DFT results

Sr2YPaP4 [P2/m, monoclinic] by r2SCAN+rVV10 shifted to the HSE06 gap → theoretical onset–gap separation (E_onset − E_gap) 0.19 eV, direct absorption edge (α = 10 μm⁻¹) 1.59 eV, α at 589 nm (direct transitions only) 34 per μm, ideal PCE at 0.5 μm absorber thickness (direct transitions only) 22.0 %
Cs2TaSI5 [I4mm, tetragonal] by r2SCAN+rVV10 shifted to the HSE06 gap → theoretical onset–gap separation (E_onset − E_gap) 0.43 eV, direct absorption edge (α = 10 μm⁻¹) 2.65 eV, α at 589 nm (direct transitions only) 0.71 per μm, ideal PCE at 0.5 μm absorber thickness (direct transitions only) 16.8 %
Na3OsO4(OH)2 [P21/m] by r2SCAN shifted to the HSE06 gap → theoretical onset–gap separation (E_onset − E_gap) 0.03 eV, direct absorption edge (α = 10 μm⁻¹) 2.29 eV, α at 589 nm (direct transitions only) 0.00 per μm, ideal PCE at 0.5 μm absorber thickness (direct transitions only) 13.3 %
Cs6AlSb3 [P21/m] by r2SCAN+rVV10 shifted to the HSE06 gap → theoretical onset–gap separation (E_onset − E_gap) 0.36 eV, direct absorption edge (α = 10 μm⁻¹) 1.80 eV, α at 589 nm (direct transitions only) 15 per μm, ideal PCE at 0.5 μm absorber thickness (direct transitions only) 23.5 %
La2BiO5 [C2, monoclinic] by r2SCAN shifted to the HSE06 gap → theoretical onset–gap separation (E_onset − E_gap) 0.55 eV, direct absorption edge (α = 10 μm⁻¹) 2.88 eV, α at 589 nm (direct transitions only) 0.00 per μm, ideal PCE at 0.5 μm absorber thickness (direct transitions only) 8.7 %
Na2TlGaSe4 [I-42m, tetragonal] by r2SCAN+rVV10 shifted to the HSE06 gap → theoretical onset–gap separation (E_onset − E_gap) 0.38 eV, direct absorption edge (α = 10 μm⁻¹) 2.59 eV, α at 589 nm (direct transitions only) 0.00 per μm, ideal PCE at 0.5 μm absorber thickness (direct transitions only) 12.3 %
Ca2CdBiP [Cmc2_1, orthorhombic] by r2SCAN+rVV10 shifted to the HSE06 gap → theoretical onset–gap separation (E_onset − E_gap) 0.27 eV, direct absorption edge (α = 10 μm⁻¹) 2.05 eV, α at 589 nm (direct transitions only) 10 per μm, ideal PCE at 0.5 μm absorber thickness (direct transitions only) 23.7 %
Rb2Ni3Te4 [Fmmm, orthorhombic] by r2SCAN+rVV10 shifted to the HSE06 gap → theoretical onset–gap separation (E_onset − E_gap) 0.64 eV, direct absorption edge (α = 10 μm⁻¹) 2.09 eV, α at 589 nm (direct transitions only) 11 per μm, ideal PCE at 0.5 μm absorber thickness (direct transitions only) 17.3 %
ZnFe2O4 [P3m1] by r2SCAN+U shifted to the HSE06 gap → theoretical onset–gap separation (E_onset − E_gap) 0.47 eV, direct absorption edge (α = 10 μm⁻¹) 3.65 eV, α at 589 nm (direct transitions only) 0.00 per μm, ideal PCE at 0.5 μm absorber thickness (direct transitions only) 3.2 %
Sr2V(PO4)3 [C2/c, monoclinic] by r2SCAN shifted to the HSE06 gap → theoretical onset–gap separation (E_onset − E_gap) 0.10 eV, direct absorption edge (α = 10 μm⁻¹) 2.44 eV, α at 589 nm (direct transitions only) 0.00 per μm, ideal PCE at 0.5 μm absorber thickness (direct transitions only) 16.3 %
Li2BaGeSe2S2 [C2, monoclinic] by r2SCAN shifted to the HSE06 gap → theoretical onset–gap separation (E_onset − E_gap) 1.06 eV, direct absorption edge (α = 10 μm⁻¹) 4.16 eV, α at 589 nm (direct transitions only) 0.00 per μm, ideal PCE at 0.5 μm absorber thickness (direct transitions only) 1.0 %
Cs2AgSrF6 [I4/mmm] by r2SCAN shifted to the HSE06 gap → theoretical onset–gap separation (E_onset − E_gap) 0.03 eV, direct absorption edge (α = 10 μm⁻¹) 3.05 eV, α at 589 nm (direct transitions only) 0.00 per μm, ideal PCE at 0.5 μm absorber thickness (direct transitions only) 3.1 %
Li2EuSiSe4 [I-42m] by r2SCAN shifted to the HSE06 gap → theoretical onset–gap separation (E_onset − E_gap) 0.43 eV, direct absorption edge (α = 10 μm⁻¹) 3.44 eV, α at 589 nm (direct transitions only) 0.00 per μm, ideal PCE at 0.5 μm absorber thickness (direct transitions only) 7.3 %
Y6RuBr10 [P-1, triclinic] by r2SCAN+rVV10 shifted to the HSE06 gap → theoretical onset–gap separation (E_onset − E_gap) 0.02 eV, α at 589 nm (direct transitions only) 8.4 per μm, ideal PCE at 0.5 μm absorber thickness (direct transitions only) 21.2 %
CeCoCl6 [P-1, triclinic] by r2SCAN+U+rVV10 shifted to the HSE06 gap → theoretical onset–gap separation (E_onset − E_gap) 0.12 eV, direct absorption edge (α = 10 μm⁻¹) 3.01 eV, α at 589 nm (direct transitions only) 0.00 per μm, ideal PCE at 0.5 μm absorber thickness (direct transitions only) 8.6 %
K2Cu2TiTe4 [C222, orthorhombic] by r2SCAN+rVV10 shifted to the HSE06 gap → theoretical onset–gap separation (E_onset − E_gap) 0.52 eV, direct absorption edge (α = 10 μm⁻¹) 2.15 eV, α at 589 nm (direct transitions only) 7.0 per μm, ideal PCE at 0.5 μm absorber thickness (direct transitions only) 19.3 %
LiNbO3-type PbZnO3 by r2SCAN shifted to the HSE06 gap → theoretical onset–gap separation (E_onset − E_gap) 0.76 eV, direct absorption edge (α = 10 μm⁻¹) 2.44 eV, α at 589 nm (direct transitions only) 3.8 per μm, ideal PCE at 0.5 μm absorber thickness (direct transitions only) 18.8 %
nickel tungsten oxide (NiWO4) [P2_1/c, monoclinic] by r2SCAN+U shifted to the HSE06 gap → theoretical onset–gap separation (E_onset − E_gap) 0.63 eV, direct absorption edge (α = 10 μm⁻¹) 3.35 eV, α at 589 nm (direct transitions only) 0.21 per μm, ideal PCE at 0.5 μm absorber thickness (direct transitions only) 12.2 %
GaGeSbSe [P3m1, trigonal] by r2SCAN+rVV10 shifted to the HSE06 gap → theoretical onset–gap separation (E_onset − E_gap) 0.02 eV, direct absorption edge (α = 10 μm⁻¹) 2.03 eV, α at 589 nm (direct transitions only) 16 per μm, ideal PCE at 0.5 μm absorber thickness (direct transitions only) 21.2 %
Rb2K2HgAs2 [R-3m, rhombohedral] by r2SCAN+rVV10 shifted to the HSE06 gap → theoretical onset–gap separation (E_onset − E_gap) 0.77 eV, direct absorption edge (α = 10 μm⁻¹) 2.51 eV, α at 589 nm (direct transitions only) 1.0 per μm, ideal PCE at 0.5 μm absorber thickness (direct transitions only) 15.6 %
Pt3P2S8 [P-3m1] by r2SCAN shifted to the HSE06 gap+SOC → theoretical onset–gap separation (E_onset − E_gap) 0.36 eV, direct absorption edge (α = 10 μm⁻¹) 3.30 eV, α at 589 nm (direct transitions only) 0.00 per μm, ideal PCE at 0.5 μm absorber thickness (direct transitions only) 6.4 %
Tl3Np2TiS6 [C2/m, monoclinic] by r2SCAN shifted to the HSE06 gap → theoretical onset–gap separation (E_onset − E_gap) 0.31 eV, direct absorption edge (α = 10 μm⁻¹) 1.65 eV, ideal PCE at 0.5 μm absorber thickness (direct transitions only) 23.4 %
Cs3Ag2CdF9 [P-3m1, trigonal] by r2SCAN shifted to the HSE06 gap → theoretical onset–gap separation (E_onset − E_gap) 0.00 eV, direct absorption edge (α = 10 μm⁻¹) 0.66 eV, α at 589 nm (direct transitions only) 19 per μm, ideal PCE at 0.5 μm absorber thickness (direct transitions only) 9.8 %
YInTe2 [P2/m, monoclinic] by r2SCAN+rVV10 shifted to the HSE06 gap → theoretical onset–gap separation (E_onset − E_gap) 0.60 eV, direct absorption edge (α = 10 μm⁻¹) 2.08 eV, α at 589 nm (direct transitions only) 11 per μm, ideal PCE at 0.5 μm absorber thickness (direct transitions only) 17.0 %